DFT results

With HSE06 + spin-orbit coupling, we obtain for conduction electrons in InGaTe₃ (space group Cc, No. 9) a Seebeck coefficient α for a doping density of 1e+18/cm³ at 600 K of -587 μV/K, a Seebeck coefficient α for a doping density of 1e+19/cm³ at 600 K of -390 μV/K, a Seebeck coefficient α for a doping density of 1e+20/cm³ at 600 K of -205 μV/K and a Seebeck coefficient α for a doping density of 1e+21/cm³ at 600 K of -79 μV/K.
Calculations on p-type conduction in BiTa₂O₆F (space group Imma, No. 74) with HSE06 + spin-orbit coupling yield a Seebeck coefficient α for a doping density of 1e+18/cm³ at 600 K of 824 μV/K, a Seebeck coefficient α for a doping density of 1e+19/cm³ at 600 K of 626 μV/K, a Seebeck coefficient α for a doping density of 1e+20/cm³ at 600 K of 428 μV/K and a Seebeck coefficient α for a doping density of 1e+21/cm³ at 600 K of 229 μV/K.
Calculations on holes in Na3AuO2 (space group P42/mnm) with r2SCAN + spin-orbit coupling (remark: The holes are so heavy that they may hop rather than move in bands, which the calculation assumes) yield a Seebeck coefficient α for a doping density of 1e+18/cm³ at 600 K of 781 μV/K, a Seebeck coefficient α for a doping density of 1e+19/cm³ at 600 K of 583 μV/K, a Seebeck coefficient α for a doping density of 1e+20/cm³ at 600 K of 385 μV/K and a Seebeck coefficient α for a doping density of 1e+21/cm³ at 600 K of 190 μV/K.
Calculations on holes in K2SiAs2 (space group Ibam) with r2SCAN + spin-orbit coupling yield a Seebeck coefficient α for a doping density of 1e+18/cm³ at 600 K of 661 μV/K, a Seebeck coefficient α for a doping density of 1e+19/cm³ at 600 K of 463 μV/K, a Seebeck coefficient α for a doping density of 1e+20/cm³ at 600 K of 270 μV/K and a Seebeck coefficient α for a doping density of 1e+21/cm³ at 600 K of 95 μV/K.